DFT results

Compound  Symmetry  Method  r2SCAN electron-phonon coupling constant λ including any spin-orbit correction
Y5In2O2  Imma  linear response in r2SCAN  0.34